Calculated properties

1. Be₄Zn₂S₃Se₃ (P3m1): DFT-PBEsol cell volume V 206.7 Å³, number of formula units Z 1
2. Ti₂GeSi₃ (C222₁): DFT-r2SCAN unit cell volume 346.3 Å³, number of formula units Z 4
3. Ba2FeNbO6 (Amm2): DFT-PBE unit cell volume (Z = 2) 274.3 Å³, volume per atom 13.72 Å³
4. NbWMo₂Ge₈ (Pmmm): PET-OMAD-S (machine-learned potential) unit-cell volume 181.2 Å³, number of formula units Z 1